Simulation summary

1. HgAsP [R3m]: HSE06, on the structure from r²SCAN+rVV10, of the electrons alone, at long wavelengths optical birefringence from the HSE06 hybrid functional 0.627, index of refraction calculated with HSE06 3.642